1. double perovskite IrMgEu2O6: DFT (r2SCAN) modulus of rigidity 68.4 GPa, Young's modulus of elasticity 180 GPa, ν 0.32, volumetric mass density 8.61 g cm⁻³, bulk modulus B 162 GPa, Ranganathan–Ostoja-Starzewski anisotropy index 0.19
2. K2NaZnF6 [Fm-3m]: hybrid DFT (HSE06) min. optical phonon freq. at Γ (imag. as negative) -298.6 cm⁻¹
3. alpha-vanadia [Pmmn], -1% isotropic strain within the (001) plane: MACE-MPA-0 (machine-learned potential) strain-induced change in total energy 1.956 meV atom⁻¹, mean in-plane stress σ_∥ (positive = tensile) -2.182 GPa
4. Hf3Ru4P4 [Immm]: DFT (r2SCAN) unscreened plasma frequency 3.37 eV, rms Fermi velocity ⟨v_F²⟩^(1/2) 4.00 ×10⁵ m/s, λ × ρ_0 18.7 ×10⁻¹⁶ Ω m², smallest principal plasma frequency 2.29 eV, highest plasma frequency ω_p in any direction 3.88 eV, figure of merit ρλ along the optimal transport axis 14.6 ×10⁻¹⁶ Ω m²
5. CuCo3P4O16 [Pm], for T = 300 K: r²SCAN+U lattice thermal conductivity along the a axis within a single 100 nm grain 2.0 W m-1 K-1, intragrain lattice thermal conductivity along b for a grain size of 100 nm 4.0 W m-1 K-1, intragranular κ_lat along the c axis (grain size 100 nm) 2.3 W m-1 K-1
6. ZrNiPd intermetallic [C2/m]: DFT (r2SCAN) perceptual lightness L* 71, a* coordinate in CIELAB color space 1, CIELAB b* -5, chroma (C*_ab) 5
7. Cu2Ag intermetallic [I4/mmm]: DFT (r2SCAN) interband contribution to ε_2 at 3 eV 4.7, interband contribution to ε_2 at 5 eV 5.0
8. V5Fe6Zn intermetallic [Immm]: r²SCAN with spin–orbit coupling net spin magnetization 0.48 T
9. cation-ordered orthorhombic zinc titanium nitride, (110) surface: DFT (r2SCAN) (remark: may be polar) specific surface energy 1.82 J/m^2
10. francium tungsten fluoride FrWF6 [C2/c]: r²SCAN+U calculated energy band gap 2.11 eV
11. titanium niobium boride Ti3Nb2B6 [Cmmm]: DFT (r2SCAN) unscreened free-carrier plasma energy ħω_p 4.12 eV, minimum Drude plasma frequency over polarization directions 3.03 eV, ħω of the lowest plasmon 21.89 eV, percentage of solar radiation absorbed by an opaque slab 46 %, luminous transmittance of a 10 nm thick film 24 %, energy width ΔE of the hyperbolic window 0.00 eV
12. TaO2I [Cmcm], for T = 300 K: r²SCAN+rVV10 lattice thermal conductivity 13 W m-1 K-1, isotope-pure lattice thermal conductivity (LTC) 13 W m-1 K-1, lattice thermal conductivity κ_L for 100 nm grains 8.6 W m-1 K-1, lattice thermal diffusivity 7.0 mm²/s, volumetric heat capacity at constant volume 1.78 MJ/(m³ K), heat-capacity-weighted anharmonic linewidth (% of frequency) 1.6
13. RhCuAuZn intermetallic [Pmmm]: DFT (r2SCAN) interband contribution to ε_2 at 3 eV 15, interband contribution to ε_2 at 5 eV 6.2
14. NbTlOBr4 [C2]: rVV10 (remark: without LO-TO splitting) highest phonon wavenumber at q = 0 (without LO–TO splitting) 645 cm⁻¹
15. CaFeO2 [P21/m]: r²SCAN+U volumetric mass density 4.43 g cm⁻³, energy relative to the most stable decomposition products 40 meV atom⁻¹
16. TcAlSi [I4mm]: DFT (r2SCAN) enthalpy of formation -0.67 eV/atom
17. silver lithium indium fluoride AgLi2InF6 [R3]: G0W0+BSE E_b (lowest direct exciton) 1.631 eV, refractive index at 589 nm including excitonic effects 1.527
18. WPtAu intermetallic [I4mm], in the WPtNi lattice: hybrid DFT (HSE06) calculated energy band gap 0.00 eV
19. Si2CN4(100)/Pd(111): r²SCAN+rVV10 (remark: an idealized interface; this method failed its lab check) inverse interfacial capacitance density in the static limit -1.9 m²/F, relaxed-ion equivalent oxide thickness change ΔEOT -0.7 Å
20. MgFePd2 intermetallic [P4/mmm]: DFT (r2SCAN) wavelength of the reflectance dip 420 nm, dip reflectivity R_dip 47 %
21. strontium molybdenum fluoride SrMoF6 [P-1]: r²SCAN+U vib. free energy (50 K) 49 meV atom⁻¹, vib. free energy (100 K) 46 meV atom⁻¹, vib. free energy (200 K) 32 meV atom⁻¹, vib. free energy (298 K) 8 meV atom⁻¹, vib. free energy (600 K) -104 meV atom⁻¹, vib. free energy (1000 K) -309 meV atom⁻¹
22. La2CoAu intermetallic [Amm2]: DFT (r2SCAN) (remark: metallic, and in good metals electrons carry most of the heat) ratio of bulk to shear moduli (K/G) 3.44, longitudinal wave velocity 3.08 km/s, shear wave velocity 1.41 km/s, average sound velocity 1.59 km/s, Debye temperature 162 K, minimum lattice thermal conductivity κ_min 0.38 W m-1 K-1
23. Zr4N5, (100) film, about 11 Å thick, with P for the outermost N: DFT (PBEsol) work function 4.38 eV
24. YbPu(BO3)2 [R-3]: DFT (r2SCAN) saturation magnetisation μ_0M_s 0.38 T, spin polarisation at the Fermi level 100 %
25. HfPdGa [P63/mmc]: DFT (r2SCAN) minimum palladium–gallium bond distance d_min 2.57 Å, NN Hf–Hf separation 2.94 Å
26. hafnium zinc carbide Hf4ZnC2 [Cmcm]: DFT (r2SCAN) ρλ along the worst axis 39.0 ×10⁻¹⁶ Ω m²
27. A15 tantalum metal: DFT (r2SCAN) bulk modulus K 206 GPa; vs expt.: Ta (bcc, Im-3m): bulk modulus 200 GPa
28. lithium calcium neptunium oxide LiCa2NpO6 [R3]: r²SCAN with spin–orbit coupling E_g (r2SCAN+SOC) 1.08 eV
29. LaMg3Ru intermetallic [P21/m]: DFT (r2SCAN) mean atomic volume 23.4 A^3/atom
30. MnBe12 intermetallic [I4/mmm]: DFT (r2SCAN) Mn 3d PDOS per atom integrated over occupied states 5.7, occupied Mn 3d band center relative to the Fermi level -2.67 eV
31. sodium uranium sulfide NaUS4 [R-3m]: MS-PBEl enthalpy of formation -0.75 eV/atom
32. barium strontium zinc sulfide BaSrZnS3 [Pnma]: r²SCAN+rVV10 E_hull 8 meV atom⁻¹, E_coh per atom 4.49 eV/atom, volumetric mass density 4.31 g cm⁻³